Computed values

Task: estimate the r2SCAN result for CrMn2Ru3 [No. 15].
Answer: density of electronic states at εF 1.01 per eV per atom

Q: What does r2SCAN give for BaMgZn2Ge2 [No. 164]?
A: The interband imaginary permittivity ε″ at 0.5 eV is 20, the interband imaginary permittivity ε″ at 0.75 eV is 15, the interband imaginary permittivity ε″ at 1 eV is 17, the interband imaginary permittivity ε″ at 1.25 eV is 20, the interband imaginary permittivity ε″ at 1.5 eV is 17 and the interband imaginary permittivity ε″ at 2 eV is 21.